- tetragonal BaLaS2Br (space group P4/nmm): PET-MAD-S 1.6 (machine-learned potential) unit cell volume (10 atoms) 302.5 Å³
- HgCdTeS (space group R3m): HSE06+D3 unit cell volume (hexagonal axes) 346.4 Å³, number of formula units Z 3
- tetragonal intermetallic CeIr2Sn2 (space group P4/nmm): r2SCAN meta-GGA unit cell volume 216.0 Å³, number of formula units Z 2
- orthorhombic CdZn3SeTe3 (space group Pmm2): RPBE unit cell volume 255.0 Å³, number of formula units Z 1
- orthorhombic potassium lithium scandium antimonide K2LiScSb2 (space group C222): r2SCAN meta-GGA unit cell volume (36 atoms) 1164 Å³
- monoclinic ScYSi2O7 (space group C2): SevenNet-l3i5+D3(BJ) (machine-learned potential) unit cell volume 270.3 Å³, number of atoms in the cell 22, volume per atom 12.28 Å³
- Cd3HgZnS5 (space group R3m): SevenNet-0 (machine-learned potential) unit cell volume (hexagonal axes) 754.8 Å³, number of atoms in the cell 30
- perovskite CsCdF3: DFT (PBEsol) unit cell volume 88.57 Å³, number of formula units Z 1
- Pb16Zr12Ti3RuO48 (space group P1): r2SCAN meta-GGA unit cell volume (Z = 1) 1131 Å³
- cubic cobalt copper iron oxide CoCuFe4O8 (space group F-43m): MACE-MPA-0 (machine-learned potential) unit cell volume 630.5 Å³, number of formula units Z 4, volume per atom 11.26 Å³
- monoclinic tin zinc oxide SnZnO2 (space group P21/m): MACE-MPA-0+D3(BJ) (machine-learned potential) unit cell volume 115.8 Å³, number of formula units Z 2
- trigonal intermetallic MgHfZn2 (space group P3): r2SCAN meta-GGA unit cell volume 420.7 Å³, number of formula units Z 6, volume per atom 17.53 Å³
- trigonal RaAs2O6 (space group P-31m): PET-MAD-S 1.6 (machine-learned potential) unit cell volume 126.1 Å³, number of formula units Z 1, volume per atom 14.01 Å³
- trigonal Se8S (space group P3121): r2SCAN meta-GGA unit cell volume 787.0 Å³, number of atoms in the cell 27
- tetragonal titanium nickel zinc antimonide TiNi2ZnSb2 (space group I-42d): DFT (PBE) unit cell volume 421.9 Å³, number of formula units Z 4
- monoclinic InGa2As2P (space group Cm): HSE06 hybrid DFT unit cell volume (12 atoms) 286.3 Å³
- rhombohedral Sb: DFT (PBE) unit cell volume (hexagonal axes, 6 atoms) 191.2 Å³
- tetragonal Zr2Ge2TeO (space group P4mm): MACE-MPA-0 (machine-learned potential) unit cell volume 112.0 Å³, number of atoms in the cell 6
- TaAgAl2 (space group P4/mmm): r2SCAN meta-GGA unit cell volume 65.50 Å³, number of atoms in the cell 4, volume per atom 16.38 Å³
- trigonal indium gallium nitride InGaN2 (space group P3m1): r2SCAN meta-GGA unit cell volume 54.03 Å³, number of formula units Z 1
- orthorhombic Ca2Y2AgAuTe6 (space group Amm2): r2SCAN meta-GGA unit cell volume 712.2 Å³, number of formula units Z 2, volume per atom 29.67 Å³
- hexagonal titanium palladium germanide TiPdGe (space group P-62m): DFT (PBEsol) unit cell volume (9 atoms) 137.1 Å³
- cubic platinum iridium silicide PtIrSi (space group F-43m): LAK unit cell volume 183.4 Å³, number of atoms in the cell 12
- Ho3Pt2 (space group R-3): r2SCAN meta-GGA unit cell volume (hexagonal axes, Z = 9) 1062 Å³, volume per atom 23.60 Å³
- monoclinic Cd6S2SeTe3 (space group Cm): Stillinger-Weber (force field) unit cell volume (24 atoms) 712.0 Å³, volume per atom 29.67 Å³
- tetragonal intermetallic Nb3Ti4Mo (space group P4/mmm): r2SCAN meta-GGA unit cell volume 136.0 Å³, number of formula units Z 1
- Ca3Al3Si2TaO14 (space group P321): r²SCAN-L unit cell volume 273.7 Å³, number of formula units Z 1
- orthorhombic rubidium barium chromium fluoride RbBaCrF6 (space group Imma): r²SCAN+U unit cell volume (36 atoms) 649.1 Å³, volume per atom 18.03 Å³
- cubic aluminum nitride AlN (space group Fm-3m): DFT (PBEsol) unit cell volume (8 atoms) 66.67 Å³, volume per atom 8.334 Å³
- Zr3N4 (space group Fd-3m): PET-MAD-S 1.6 (machine-learned potential) unit cell volume (Z = 8) 759.0 Å³
- orthorhombic barium tantalum nitride BaTaN3 (space group Cmcm): HSE06 hybrid DFT unit cell volume 356.5 Å³, number of formula units Z 4, volume per atom 17.83 Å³
- orthorhombic GaAlAsSb (space group Pmc21): PET-MAD-S 1.6+D3(BJ) (machine-learned potential) unit cell volume 204.2 Å³, number of atoms in the cell 8